Calculated properties

Q: What does r2SCAN give for CaPtGa (space group P63/mmc)?
A: The energy above hull is 59 meV/atom, the cohesive energy is 4.46 eV/atom, the states at Fermi level is 0.60 per eV per atom, the unenhanced Sommerfeld coefficient is 4.29 mJ/(mol K²), the density is 8.02 g/cm³ and the formation energy with spin-orbit coupling is -0.912 eV/atom.